DFT results

Pt/Rh(111) at −2% strain, 285 °C by VASP (RPBE) → d-band centroid -2.51 eV, minimum exchange energy with the second layer 0.26 eV, adsorption energy per adsorbed CO -0.942 eV, metal–CO stretching frequency for on-top CO 499 cm^-1